Q: What does r2SCAN give for rhombohedral Ca₂YZn₉ intermetallic in R-3m, no. 166?
A: The E_hull is 24 meV atom⁻¹, the atomisation energy per atom is 2.10 eV/atom, the DOS at the Fermi level is 0.41 per eV per atom, the Sommerfeld parameter γ from the bare DOS at E_F is 11.5 mJ/(mol K²) and the mass density is 5.84 g/cm3.

Task: estimate the r2SCAN result for Au5Sn with Pt on 8 of 20 Au sites and In on 1 of 4 Sn sites (remark: it fails the test of stability).
Answer: relative volume of formation -5.33 %, formation enthalpy -0.1212 eV/atom and formation energy relative to competing phases 0.1334 eV/atom